Hf2ZrCo4Si4 (space group Immm); r2SCAN; shear modulus: 124 GPa; Young's modulus E: 305 GPa; lateral contraction ratio ν: 0.23; ρ_calc: 8.70 g/cm3; bulk modulus under hydrostatic loading: 187 GPa; universal anisotropy: 0.13
Mg2Pd2Au (space group Cmc21); r2SCAN; average imaginary part of the interband relative permittivity (800–2500 nm): 44
Ge/GaAs₀.₀₆₂₅P₀.₆₂₅Sb₀.₃₁₂₅ grown on MgS(110); HSE06 with spin–orbit coupling (remark: this method failed a lab check: barrier for electrons); conduction-band offset (GaAs₀.₀₆₂₅P₀.₆₂₅Sb₀.₃₁₂₅ minus Ge): 0.346 eV
V3B4 (space group Immm), (001) surface, ending in V over B; r2SCAN; outward relaxation of surface V atoms relative to the slab center: -0.08 Å